Simulation summary

anti-K2NiF4-type Ca4As2O(001) surface
functional: r²SCAN+rVV10
surface energy σ: 0.74 J/m^2

Sr2WO5 (Pnma)
functional: DFT-r2SCAN
d_NN(W–O): 1.83 Å
d_NN(Sr–O): 2.45 Å

Li2Te (111) covered by NiAl (110)
functional: r²SCAN+rVV10
closest atomic contact across the interface: 2.54 Å
dipole-induced potential shift at the interface: 1.26 eV

ScTaS4 (P2/m)
functional: vdW-DF
E_form: -1.60 eV atom⁻¹